Simulation summary

Ba2Y(CO3)2F3 (space group Pbcn), N on O's site, site 8d at 0.2 0.12 0.86, in the growth that favours it most
functional: r2SCAN with HSE06 band edges
formation energy with Fermi level in mid gap: 2.33 eV

BiScS3 (space group P21/m), interstitial H, in the growth that favours it most
functional: r2SCAN+rVV10 with HSE06 band edges
formation energy with Fermi level in mid gap: 0.91 eV

ordered AgTe0.5S1.5 (space group No. 9), Ag_Te, in the growth that favours it most
functional: r2SCAN with HSE06 band edges
formation energy with Fermi level in mid gap: 1.56 eV

vysotskite (PdS), Li_i, in the growth that favours it most
functional: r2SCAN with HSE06 band edges
formation energy with Fermi level in mid gap: 0.20 eV

Na3BP2 (space group No. 14), V_P, site 4e at 0.45 0.06 0.73, in the growth that favours it most
functional: r2SCAN with HSE06 band edges
remark: further charges may be stable
formation energy with Fermi level in mid gap: 2.28 eV

Hf2TiS6 (space group C2/m), Ti on Hf's site, in the growth that favours it most
functional: r2SCAN+rVV10 with HSE06 band edges
formation energy with Fermi level in mid gap: 0.14 eV

barite-type SrSO4, Cl_O, site 4c at 0.2 0.25 0.54, in the growth that favours it most
functional: r2SCAN with HSE06 band edges
formation energy with Fermi level in mid gap: 2.34 eV

Ga2Ag2Se3S (space group No. 5), V_Ag, in the growth that favours it most
functional: r2SCAN with HSE06 band edges
formation energy with Fermi level in mid gap: 0.06 eV

Sn3TeSe8 (space group No. 166), Sb_Sn, in the growth that favours it most
functional: r2SCAN+rVV10 with HSE06 band edges
formation energy with Fermi level in mid gap: 0.22 eV

calcium scandium oxide (CaSc2O4) (space group No. 227), N_O, in the growth that favours it most
functional: r2SCAN with HSE06 band edges
remark: further charges may be stable
formation energy with Fermi level in mid gap: 1.91 eV

SrSi7P10 (space group No. 1), Li_Sr, in the growth that favours it most
functional: r2SCAN with HSE06 band edges
formation energy with Fermi level in mid gap: 1.13 eV

BiSb3Te6 (space group No. 8), F_Te, site 2a at 0.41 0 0.8, in the growth that favours it most
functional: r2SCAN+rVV10 with HSE06 band edges
remark: further charges may be stable
formation energy with Fermi level in mid gap: 1.38 eV

mercury cadmium sulfide (HgCd2S3) (space group No. 36), V_Cd, in the growth that favours it most
functional: r2SCAN+rVV10 with HSE06 band edges
formation energy with Fermi level in mid gap: 2.05 eV

magnesium beryllium sulfide (MgBeS2) (space group No. 122), Cl_S, in the growth that favours it most
functional: r2SCAN with HSE06 band edges
remark: further charges may be stable
formation energy with Fermi level in mid gap: 0.30 eV

K2NiF4-type Ca2SiO4 (space group No. 139), La_Ca, in the growth that favours it most
functional: r2SCAN with HSE06 band edges
remark: further charges may be stable
formation energy with Fermi level in mid gap: 0.13 eV

rubidium platinum sulfide (RbPt2S3) (space group No. 166), V_Rb, in the growth that favours it most
functional: r2SCAN with HSE06 band edges
remark: further charges may be stable
formation energy with Fermi level in mid gap: 0.31 eV